Simulation summary

orthorhombic NiSi in Pmmn; rev-vdW-DF2 (remark: doubtful: it relaxed to a cell whose proportions differ from the given one's by over 8%); conventional cell volume (4 atoms) 46.71 Å³
CsCl-type RuTi; LDA; conventional cell volume 27.56 Å³; number of formula units Z 1; volume per atom 13.78 Å³
tetragonal ordered MgIn₀.₈Al₀.₂ in P4/mmm; r²SCAN; conventional cell volume (10 atoms) 220.3 Å³
tetragonal Sr₈Bi₄OF₂ in I4/mmm; r2SCAN+rVV10; conventional cell volume 887.7 Å³; number of atoms in the cell 30
half-Heusler TiNiPb; r²SCAN; conventional cell volume 216.5 Å³; number of atoms in the cell 12; volume per atom 18.04 Å³
tetragonal Nb₅Te₄ in I4/m; MACE-MPA-0 (machine-learned potential); conventional cell volume 390.0 Å³; number of atoms in the cell 18
Sr5In in P21/c; r²SCAN; conventional cell volume (Z = 4) 1187 Å³; volume per atom 49.46 Å³
cubic Mn₃PdC in Pm-3m; r²SCAN; conventional cell volume (5 atoms) 63.45 Å³
tetragonal Ti₅Fe₃ in P4/mmm; r²SCAN; conventional cell volume (Z = 1) 109.6 Å³; volume per atom 13.70 Å³
orthorhombic Sc₆Ni₅Ru in Cmmm; r²SCAN; conventional cell volume 377.0 Å³; number of atoms in the cell 24
monoclinic La₂NiGaO₆ in C2/m; r2SCAN+U; conventional cell volume (20 atoms) 233.4 Å³
cubic Ba₂CaBiO₆ in Fm-3m; r²SCAN; conventional cell volume (40 atoms) 648.4 Å³
monoclinic Ra₂LaPaO₆ in C2/m; HSE06; conventional cell volume 366.8 Å³; number of formula units Z 2
monoclinic YAg₂SnCl₈ in P2/m; r2SCAN+rVV10; conventional cell volume (12 atoms) 311.2 Å³; volume per atom 25.93 Å³
cubic Lu₄Ir₇As₆ in Im-3m; r²SCAN; conventional cell volume (Z = 2) 571.9 Å³
monoclinic ZrNi₃Ge₄ in Pm; r²SCAN; conventional cell volume (Z = 1) 119.9 Å³
cubic Cd₃GeN in Pm-3m; PET-OMat-S (machine-learned potential); conventional cell volume (Z = 1) 99.25 Å³
tetragonal ordered Cd₀.₂₅Hg₀.₇₅Te in I-42m; vdW-DF2; conventional cell volume 650.2 Å³; number of atoms in the cell 16; volume per atom 40.64 Å³
orthorhombic ZrIr₂Si₂ in Pbcm; r²SCAN; conventional cell volume (20 atoms) 302.0 Å³; volume per atom 15.10 Å³
PbMgSi2O6 in C2/c; r²SCAN; conventional cell volume (40 atoms) 472.4 Å³
orthorhombic VCrPt₁₄ in Imm2; PBEsol; conventional cell volume (32 atoms) 474.4 Å³; volume per atom 14.83 Å³
cubic Mg₃Bi in Pm-3m; r²SCAN; conventional cell volume (Z = 1) 95.96 Å³; volume per atom 23.99 Å³
tetragonal Ca₂Cu₃AgSn₄ in P-4m2; r²SCAN; conventional cell volume (10 atoms) 218.0 Å³
Ta3V3C in Fd-3m; r²SCAN; conventional cell volume 1595 Å³; number of atoms in the cell 112
Pt3AlNi4 in Pmm2; MACE-MPA-0 (machine-learned potential); conventional cell volume (Z = 1) 105.3 Å³
rhombohedral MgZn₃S₂Se₂ in R3m; AM05; conventional cell volume (hexagonal axes) 523.8 Å³; number of formula units Z 3; volume per atom 21.82 Å³
monoclinic LiPrMo₂O₈ in P2/c; r2SCANh; conventional cell volume (Z = 2) 307.0 Å³; volume per atom 12.79 Å³
Ag2HfSiO5 in P212121; r²SCAN; conventional cell volume 455.8 Å³; number of atoms in the cell 36
cubic ordered ZnTe₀.₂₅Se₀.₇₅ in P-43m; PET-OMAD-S (machine-learned potential); conventional cell volume 189.9 Å³; number of atoms in the cell 8
tetragonal CoPdP in P4/nmm; PBEsol; conventional cell volume (6 atoms) 72.97 Å³; volume per atom 12.16 Å³
monoclinic CsK₃Si₂As₄ in Cm; r2SCAN+rVV10; conventional cell volume 614.2 Å³; number of atoms in the cell 20; volume per atom 30.71 Å³
triclinic AgAuSn₄Bi₆ in P1; PET-MAD-S 1.6 (machine-learned potential); conventional cell volume (12 atoms) 452.4 Å³